Within r²SCAN, ScRh3 in No. 221 is found to have a unit cell volume (Z = 1) of 59.20 Å³. CsInTe2 in No. 5 was studied in PET-OMAD-S (machine-learned potential), where its unit cell volume equals 784.4 Å³ and its number of formula units Z equals 4. Within SevenNet-l3i5 (machine-learned potential), TiCr3Fe4S8 in No. 164 (remark: not the ground state; doubtful: it relaxed to a cell whose proportions differ from the given one's by over 8%) is found to have a unit cell volume of 204.5 Å³, a number of formula units Z of 1 and a volume per atom of 12.78 Å³. KVMoO6 in Cc was studied in GGA-PBEsol, where its unit cell volume (Z = 4) equals 527.8 Å³. Within GGA-PBEsol, LaFe2PN in No. 63 is found to have a unit cell volume (20 atoms) of 261.6 Å³. CsLiClBr in No. 160 was studied in PET-OMat-S+D3(BJ) (machine-learned potential), where its unit cell volume (hexagonal axes, 12 atoms) equals 348.3 Å³ and its volume per atom equals 29.02 Å³. Within HSE, In4AlP3Sb2 in I-4m2 is found to have a unit cell volume (20 atoms) of 562.0 Å³. PtIrGeSi3 in Cm was studied in GGA-PBEsol, where its unit cell volume equals 192.2 Å³ and its number of atoms in the cell equals 12. Within MACE-MPA-0 (machine-learned potential), NaLaZr2O6 in No. 44 is found to have a unit cell volume (Z = 2) of 278.4 Å³. RbNaTa2O6 in No. 123 was studied in SevenNet-l3i5+D3(BJ) (machine-learned potential), where its unit cell volume (10 atoms) equals 128.6 Å³. Ti3CN2 in No. 164 was studied in GGA-PBEsol, where its unit cell volume (Z = 1) equals 57.02 Å³. Within SCAN, ZrSiO4 in No. 216 is found to have a unit cell volume (Z = 4) of 557.7 Å³. Within HSEsol, Mg11Cd4BeTe16 in No. 121 is found to have a unit cell volume (64 atoms) of 2083 Å³ and a volume per atom of 32.55 Å³. Within LDA, Ti2Pd2LiAg in No. 38 is found to have a unit cell volume of 177.0 Å³ and a number of formula units Z of 2. Within r²SCAN, NbHf3C4 in Pmmm is found to have a unit cell volume of 97.09 Å³ and a number of formula units Z of 1. TaAu3 in No. 221 was studied in PET-OMat-S (machine-learned potential), where its unit cell volume equals 72.77 Å³, its number of atoms in the cell equals 4 and its volume per atom equals 18.19 Å³.